First-principles data

Task: estimate the r2SCAN result for trigonal ordered Hf0.5Ti1.5N (P-3m1).
Answer: DOS at the Fermi level 0.89 per eV per atom

Q: What does r2SCAN give for hexagonal Mg14CoBi (P-6m2)?
A: The DOS at the Fermi level is 0.39 per eV per atom.

Task: estimate the r2SCAN result for cubic K3CeF8 (Pm-3m).
Answer: DOS at the Fermi level 0.81 per eV per atom

Task: estimate the r2SCAN result for Hf3PTe3 (I4132).
Answer: DOS at the Fermi level 0.20 per eV per atom

Task: estimate the r2SCAN result for monoclinic Na3CrTi2S6 (C2/m).
Answer: DOS at the Fermi level 0.31 per eV per atom

Q: What does r2SCAN give for Y2AuO4 (I4/mmm)?
A: The DOS at the Fermi level is 0.056 per eV per atom.

Task: estimate the r2SCAN result for Mg2Au2Zn (Immm).
Answer: DOS at the Fermi level 0.33 per eV per atom

Q: What does r2SCAN give for orthorhombic Gd2Al (Pnma)?
A: The DOS at the Fermi level is 0.78 per eV per atom.

Q: What does r2SCAN give for tetragonal HfNbSi (I4/mmm)?
A: The DOS at the Fermi level is 0.45 per eV per atom.

Q: What does r2SCAN give for tetragonal La2Pd4AgSi3 (P-4m2)?
A: The DOS at the Fermi level is 0.52 per eV per atom.

Task: estimate the r2SCAN result for tetragonal IrZn2 (P4/mmm).
Answer: DOS at the Fermi level 0.31 per eV per atom

Q: What does r2SCAN give for tetragonal MnFeIr2 (P4/mmm)?
A: The DOS at the Fermi level is 0.43 per eV per atom.